alpha-AlF3 (space group R-3c), p-type conduction by PBEsol on HSE06 bands + spin-orbit coupling (remark: At their thermal speed the carriers would travel less than 0.5 nm between collisions, so transport in bands, which the calculation assumes, doesn't hold) => carrier drift mobility (300 K) 1.4 cm²/Vs, 300 K thermoelectric weighted mobility (μ_W) 31 cm²/Vs, carrier diffusion coefficient at 300 K 0.036 cm²/s, momentum scattering time (300 K) 4.4 fs, percentage of resistivity due to acoustic-phonon scattering, rounded to the nearest 5 percent 20, transport effective mass at 300 K 5.6 m_e